Within r²SCAN+rVV10, the (213) surface of Bi4O4Se3 in Amm2 is found to have a surface energy γ of 0.58 J m⁻².